Simulation summary

Calculations on cubic ruthenium ditelluride (Pa-3, No. 205) (temperature: 600, doping: 21) with scattering in proportion to the density of states in r²SCAN with spin-orbit coupling yield a Seebeck coefficient with 10²¹ holes per cm³ at 600 K, with scattering in proportion to the density of states of 74 μV/K.